Computed values

DFT (r2SCAN) predicts that SmRu3B2 (P6/mmm) has a wavelength of the reflectance dip of 540 nm and a reflectivity at the bottom of the spectral dip of 42 %.